Simulation summary

* CaPdIn (Pnma, orthorhombic), isolated Cu impurity: r²SCAN (remark: it replaces Pd; with a chemical potential of -1.14 eV for the replaced atom) heat of solution from its element 0.08 eV
* CoNi₃Si₈ (Pm3̄m, cubic), isolated As impurity: r²SCAN (remark: it replaces Si; with a chemical potential of -0.21 eV for the replaced atom) heat of solution from its element 1.02 eV